DFT results

r²SCAN run on Ba2Pd6GaB [R-3m] finished: energy above the convex hull = 36 meV/atom, cohesive energy (E_coh) = 4.36 eV per atom, DOS at the Fermi level = 0.42 per eV per atom, γ_bare = 10.0 mJ/(mol K²), calculated density = 8.46 g/cm^3
r2SCAN+U run on Sr3Ti2O6 [Immm] finished: energy above the convex hull = 64 meV/atom, DOS at the Fermi level = 0.12 per eV per atom, γ_bare = 3.1 mJ/(mol K²), calculated density = 4.86 g/cm^3